Computed values

Within DFT-r2SCAN, Sc2VO4(AsO4) (space group No. 119) (remark: signs depend on the cell's orientation) is found to have a piezoelectric coefficient d15 of -2.4 pC/N and a piezoelectric coefficient d31 of 1.6 pC/N.